{"compound": "monoclinic HfO2", "space_group": "P21/c", "system": "vacancy of Hf next to interstitial Li", "method": "DFT (r2SCAN)", "remark": "the host may rearrange around v_Hf–Li_i(+1); the host may rearrange around v_Hf–Li_i(0)", "metastable (1+/0) charge transition level above the VBM [eV]": 0.61}